Computed values

Ta2Rh4Zn3 intermetallic (C2/m, #12) by DFT-r2SCAN → imaginary part of the dielectric constant due to interband transitions at 3 eV 21, imaginary part of the dielectric constant due to interband transitions at 5 eV 11